crystal, space group, system, functional, remark, result
stibnite antimony trisulfide, "Pnma, #62", "Sn substitutional on Sb, site 4c at 0.35 0.25 0.96", r²SCAN+rVV10 with HSE06 band edges, further charges may be stable, transition level ε(1-/1+) measured from the VBM 0.65 eV; transition level ε(1-/1+) measured down from the CBM 1.17 eV
rhombohedral Ti₃Si₄C₇, "R3m, #160", +1.6% biaxial strain in the (0001) plane, r²SCAN, -, a-axis length 3.216 Å; c-axis lattice parameter 55.27 Å; crystal density 3.421 g cm⁻³; avg. NN distance r_NN 1.935 Å; min. C–1NN distance 1.883 Å; longest center-to-vertex distance in the C coordination polyhedron 2.083 Å
orthorhombic CsRbPdI₄, "Pmmm, #47", -, r²SCAN + spin-orbit coupling, -, valence-band spin splitting Δ_v 0.00 meV; spin-splitting parameter α of the valence band 0.00 eV Å; CB spin splitting 0.00 meV; conduction-band spin-splitting coefficient α 0.00 eV Å
rhombohedral CsKRbBiF₆, "R3, #146", -, r²SCAN+D3(BJ)-ATM, -, formation enthalpy -2.87 eV/atom
tetragonal Ta₂Cu₃, "I4/mmm, #139", -, r²SCAN, -, N(E) within ~0.2 eV of E_F 0.789 states/eV per atom
orthorhombic LaNiCu, "Pnma, #62", -, r²SCAN, -, magnetic moment per atom 0.00 μB/atom
Rh3Te8, R-3, -, r²SCAN, -, resistivity ρ_a at room temperature 44 μΩ cm; ρ (I ∥ c) at room temperature 180 μΩ cm
tetragonal LaCuIn₂, "I4/mmm, #139", -, r²SCAN, "metallic, and in good metals electrons carry most of the heat", ratio of bulk to shear moduli (K/G) 1.90; longitudinal acoustic velocity 3.71 km s⁻¹; shear-wave speed c_s 2.06 km s⁻¹; Debye velocity 2.30 km s⁻¹; Debye characteristic temperature 238 K; amorphous limit of the lattice thermal conductivity 0.53 W m-1 K-1